## PbCu2O3 (C2/c)
r2SCAN+U results
remark: not an altermagnet
current spin polarization P (maximized over direction): 0.00 %
maximal altermagnetic spin-splitting energy: 0.00 eV
average altermagnetic spin splitting: 0.000 eV

## SrCe2Se4 (I-42d)
r2SCAN results
remark: not an altermagnet
current spin polarization P (maximized over direction): 0.00 %
maximal altermagnetic spin-splitting energy: 0.00 eV
average altermagnetic spin splitting: 0.000 eV